Simulation summary

* SnMn (P6_3/mmc): r²SCAN DOS(E_F) (with SOC) 0.35 per eV per atom
* Nb5TaTe12 (C2/m): r²SCAN+rVV10 DOS(E_F) (with SOC) 0.57 per eV per atom
* Heusler SnVFe2: r²SCAN DOS(E_F) (with SOC) 0.48 per eV per atom
* Pt9AgZn2 (P4/mmm): r²SCAN DOS(E_F) (with SOC) 0.79 per eV per atom
* Ni7Sn2SiP2 (I4/mmm): r²SCAN DOS(E_F) (with SOC) 0.30 per eV per atom
* DyPdSn (Pnma): r²SCAN DOS(E_F) (with SOC) 0.43 per eV per atom
* Mn4TaHf (P-6m2): r²SCAN DOS(E_F) (with SOC) 0.51 per eV per atom, cohesive energy including spin-orbit coupling 4.55 eV per atom
* Ir2RhW2B5 (Imm2): r²SCAN DOS(E_F) (with SOC) 0.30 per eV per atom, cohesive energy including spin-orbit coupling 6.78 eV per atom